We ran r2SCAN+rVV10 on Rb2LiGaBi2 (space group Ibam, no. 72) and found that its Ga–Bi nearest-neighbor distance is 2.83 Å, its Li–Bi nearest-neighbor distance is 3.01 Å and its Rb–Bi nearest-neighbor distance is 3.63 Å.
When Mg2Ir5InSi2 (space group P4/mbm, no. 127) is calculated with r2SCAN meta-GGA, the Ir–Si nearest-neighbor distance is 2.35 Å, the Mg–Si nearest-neighbor distance is 2.69 Å and the Ir–In nearest-neighbor distance is 2.73 Å.
When Fe2HCl6 (space group P-1, no. 2) is calculated with r2SCAN+U+rVV10, the H–Cl nearest-neighbor distance is 1.32 Å and the Fe–Cl nearest-neighbor distance is 2.14 Å.
We ran r2SCAN meta-GGA on MnNi6As (space group P4/mmm, no. 123) and found that its Mn–Ni nearest-neighbor distance is 2.51 Å, its Ni–As nearest-neighbor distance is 2.51 Å and its Ni–Ni nearest-neighbor distance is 2.51 Å.